First-principles data

Within HSE06 hybrid DFT, SrCaB$_{4}$C$_{4}$ in P4/mcc, no. 124 is found to have an energy relative to the I422 order of -1.071 meV/atom.